r²SCAN gives the NbB/GaP(001) metal-semiconductor junction a specific interface energy γ_i of 1.57 J m⁻².